First-principles data

At the r2SCAN meta-GGA level, cubic perovskite ScLaO3 (space group Pm-3m) shows a conventional cell volume of 66.68 Å³, a number of atoms in the cell of 5 and a volume per atom of 13.34 Å³.

According to HSE06 hybrid DFT, trigonal ZrNbMo (space group P3m1) has a conventional cell volume of 55.07 Å³ and a number of formula units Z of 1.

According to r2SCAN+rVV10, NiIn2 (space group Fddd) has a conventional cell volume (48 atoms) of 863.9 Å³.

At the r2SCAN+D4 level, monoclinic BaSiP2O8 (space group C2/m) shows a conventional cell volume (24 atoms) of 296.5 Å³ and a volume per atom of 12.35 Å³.

According to PET-OMat-S (machine-learned potential), tetragonal WIrAl3 (space group I4mm) has a conventional cell volume of 147.2 Å³, a number of atoms in the cell of 10 and a volume per atom of 14.72 Å³.

At the DFT-LDA level, orthorhombic strontium disulfide (space group Immm) shows a conventional cell volume (Z = 2) of 149.0 Å³ and a volume per atom of 24.83 Å³.

At the MACE-MPA-0+D3(BJ) (machine-learned potential) level, alpha-quartz GeO2 (space group P3221) shows a conventional cell volume (9 atoms) of 124.0 Å³.

At the DFT (PBEsol) level, rhombohedral Sc4AuAg2Cd (space group R-3m) shows a conventional cell volume (hexagonal axes) of 471.6 Å³ and a number of formula units Z of 3.

At the r2SCAN meta-GGA level, tetragonal Sr2Rh3PdAs4 (space group P-4m2) shows a conventional cell volume (Z = 1) of 190.8 Å³ and a volume per atom of 19.08 Å³.

At the r2SCAN meta-GGA level, rhombohedral Hf2Co3Zn (space group R-3m) shows a conventional cell volume (hexagonal axes) of 257.8 Å³, a number of atoms in the cell of 18 and a volume per atom of 14.32 Å³.

According to r2SCAN+rVV10, CsCeS2 (space group P63/mmc) has a conventional cell volume of 251.2 Å³ and a number of atoms in the cell of 8.

According to Stillinger-Weber (force field), trigonal Cd3S2Se (space group P31m) has a conventional cell volume of 309.1 Å³ and a number of atoms in the cell of 12.

At the DFT (PBEsol) level, tetragonal MgHgTe2 (space group P-4m2) shows a conventional cell volume of 135.9 Å³ and a number of formula units Z of 1.

According to DFT (PBEsol), chalcopyrite copper gallium diselenide has a conventional cell volume of 343.6 Å³, a number of atoms in the cell of 16 and a volume per atom of 21.47 Å³.

At the GFN1-xTB (tight binding) level, hexagonal MoSSe (space group P63mc) (remark: doubtful: it relaxed to a cell whose proportions differ from the given one's by over 8%) shows a conventional cell volume of 113.4 Å³ and a number of formula units Z of 2.

At the PBE0 level, NaCaB5O6(OH)6·5H2O (space group P-1) shows a conventional cell volume of 685.6 Å³, a number of atoms in the cell of 80 and a volume per atom of 8.570 Å³.